{"compound": "Sb₂Se₂Te", "space_group": "R3̄m, rhombohedral", "system": "at 2 GPa", "method": "TPSSh", "calculated band gap [eV]": 0.50}
{"compound": "La2Rh4ZnAs3", "space_group": "P-4m2", "method": "DFT (r2SCAN)", "interband imaginary permittivity ε″ at 0.5 eV": 48, "interband imaginary permittivity ε″ at 0.75 eV": 32, "interband imaginary permittivity ε″ at 1 eV": 29, "interband imaginary permittivity ε″ at 1.25 eV": 25, "interband imaginary permittivity ε″ at 1.5 eV": 19, "interband imaginary permittivity ε″ at 2 eV": 17}
{"compound": "HfLa₂CaAs₄", "space_group": "P2/m, monoclinic", "method": "r²SCAN+rVV10", "interband imaginary permittivity ε″ at 3 eV": 9.6, "interband imaginary permittivity ε″ at 5 eV": 8.7}
{"compound": "Au₂Ag₆Pd", "space_group": "C2/m, monoclinic", "method": "DFT (r2SCAN)", "400–700 nm absorption cross section per volume of a sphere in water in the small-particle limit [μm²/μm³]": 35, "700–1350 nm absorption cross section per volume of a sphere in water in the small-particle limit [μm²/μm³]": 1.9}